Simulation summary

GGA-PBEsol gives Ti5NbC3 (space group P31m) a conventional cell volume of 116.9 Å³ and a number of formula units Z of 1.
r²SCAN+rVV10 gives InZn<sub>2</sub>AgSe<sub>4</sub> (space group I-42m) a cell volume (Z = 2) of 397.9 Å³.